Computed values

| compound | space group | system | functional | result |
|---|---|---|---|---|
| hexagonal LaPt4Cu | No. 187 | - | r2SCAN | imaginary part of the interband dielectric function at 0.5 eV 71; imaginary part of the interband dielectric function at 0.75 eV 44; imaginary part of the interband dielectric function at 1 eV 36; imaginary part of the interband dielectric function at 1.25 eV 39; imaginary part of the interband dielectric function at 1.5 eV 33; imaginary part of the interband dielectric function at 2 eV 23 |
| SrBr2·2H2O | C2/c | - | r2SCAN | O 2p electron count per atom (filled states) 5.0; DOS-weighted average of E − E_VBM over occupied O 2p states -4.90 eV; H 1s electron count per atom (filled states) 0.4; DOS-weighted average of E − E_VBM over occupied H 1s states -7.42 eV; Br 4p electron count per atom (filled states) 5.7; DOS-weighted average of E − E_VBM over occupied Br 4p states -0.87 eV |
| rhombohedral ErNi3Al9(01-12) surface | No. 155 | no spin | r2SCAN | surface energy per unit area 1.84 J/m² |
| Mn3CoP3 | C2/m | - | r2SCAN+rVV10 | atomic volume 12.6 Å3/atom |
| Zr2Cu2Ga3 | Cmcm | - | r2SCAN | average energy of a set of vacancies 2.01 eV |
| monoclinic Rb3K3CrBr8 | No. 12 | - | r2SCAN+U+rVV10 | saturation magnetic polarisation Js 0.082 T |
| β-IrSn4 | - | - | r2SCAN | real relative permittivity (n² − k²) at 633 nm 3.4; imaginary permittivity ε″ at 633 nm 29 |
| monoclinic Sr2Cu(SeO3)2Cl2 | No. 14 | - | r2SCAN | distance between the nearest selenium and oxygen atoms 1.67 Å; distance between the nearest copper and oxygen atoms 1.99 Å; distance between the nearest strontium and oxygen atoms 2.55 Å; distance between the nearest copper and chlorine atoms 2.75 Å |